Computed values

crystal	method	remark	result
R-3m Bi(0001) on P4/nmm LaOF(101)	r2SCAN+rVV10	this method failed a lab check: work of separation	work of separation W$_{sep}$ 0.311 J m-2
I4/mmm In(101) on Cmcm CrB(010)	r2SCAN+rVV10	-	work of separation W$_{sep}$ 3.13 J m-2; shortest nearest-neighbor distance across the interface 2.55 Å; contact potential difference V$_{CPD}$ -0.249 eV
P63mc CdS(10-10) on R-3m CdCN2(01-12)	r2SCAN+rVV10	-	work of separation W$_{sep}$ 0.51 J m-2; shortest nearest-neighbor distance across the interface 2.36 Å; potential step due to the interface dipole 0.78 eV
P6/mmm LaGa$_2$(10$\bar{1}$2)/P6/mmm YB$_2$(11$\bar{2}$0) stack	r2SCAN+rVV10	-	work of separation W$_{sep}$ 2.15 J m-2; shortest nearest-neighbor distance across the interface 2.01 Å; contact potential difference V$_{CPD}$ 0.999 eV
I-42d CuInSe2(101) on I-42d ZnGeAs2(101), fit 2	r2SCAN+rVV10	-	ideal work of separation 0.81 J m-2; distance between the closest film and substrate atoms 2.45 Å; interface dipole barrier 0.04 eV
I4$_1$/a CaZnF$_4$(001)/Fm$\bar{3}$m SrO(100) stack	r2SCAN+rVV10	-	work of separation W$_{sep}$ 0.975 J m-2; shortest nearest-neighbor distance across the interface 2.07 Å; potential step due to the interface dipole 2.44 eV
I4/mmm WSi2(101) on P63mc AlN(0001)A, fit 2	r2SCAN+rVV10	this method failed a lab check: work of separation	work of separation W$_{sep}$ 2.84 J m-2
I41/a CaZnF4(001) on Cm AlGa3N4(010) [wurtzite (11-20)]	r2SCAN+rVV10	-	work of separation W$_{sep}$ 2.31 J m-2; shortest nearest-neighbor distance across the interface 1.76 Å; potential step due to the interface dipole 0.271 eV
P$\bar{3}$m1 HfS$_2$(0001)/R$\bar{3}$c Al$_2$O$_3$(0001) stack	r2SCAN+rVV10	-	work of separation W$_{sep}$ 0.44 J m-2; shortest nearest-neighbor distance across the interface 2.63 Å; potential step due to the interface dipole -0.29 eV
I4/mcm Mo$_2$B(001)/Pm$\bar{3}$m CuAu$_3$(110) stack, coincidence cell 3	r2SCAN+rVV10	-	work of separation W$_{sep}$ 3.77 J m-2; shortest nearest-neighbor distance across the interface 2.65 Å; contact potential difference V$_{CPD}$ -0.115 eV
P4/nmm NdSF(001)/Fm$\bar{3}$m MgO(100) stack	r2SCAN+rVV10	-	work of separation W$_{sep}$ 0.36 J m-2; shortest nearest-neighbor distance across the interface 3.03 Å; potential step due to the interface dipole 0.28 eV
Fd$\bar{3}$m MgCu$_2$(100)/Fd$\bar{3}$m Si(100) stack	r2SCAN+rVV10	this method failed a lab check: work of separation	work of separation W$_{sep}$ 2.39 J m-2
P$\bar{3}$m1 La$_2$O$_3$(0001)/R$\bar{3}$m Bi$_2$Te$_3$(0001) stack	r2SCAN+rVV10	-	work of separation W$_{sep}$ 0.288 J m-2; shortest nearest-neighbor distance across the interface 3.24 Å; potential step due to the interface dipole -0.0169 eV
Cmcm ZrSi2(010) on R-3m Ba3V2O8(01-12)	r2SCAN+rVV10	this method failed a lab check: work of separation	work of separation W$_{sep}$ 0.98 J m-2
P63/mmc La(0001) on Pm-3m ScPt3(111), fit 2	r2SCAN+rVV10	-	work of separation W$_{sep}$ 3.37 J m-2; shortest nearest-neighbor distance across the interface 2.70 Å; contact potential difference V$_{CPD}$ -1.56 eV
Fm-3m Co2FeAl(110) on P42/mnm ZnF2(100)	r2SCAN+rVV10	this method failed a lab check: work of separation	work of separation W$_{sep}$ 0.911 J m-2